DFT results

rVV10+SOC gives nickel gallate (NiGa₂O₄) in P3̄m1, no. 164 (remark: another spin order may be lower) a net moment per formula unit of 1.94 μB.

r2SCAN predicts that La₃ZnSi₂ (lanthanum zinc silicide) in Pnma, no. 62 has a magnetic moment per formula unit of 0.95 μB.

r2SCAN gives Sc3Cu4Au in P4/mmm a total magnetic moment of 0.00 μB/formula unit.

r2SCAN predicts that Na4Cr3Mn3O12 in F222 (remark: another spin order may be lower) has a total spin moment of 19.01 μB per formula unit.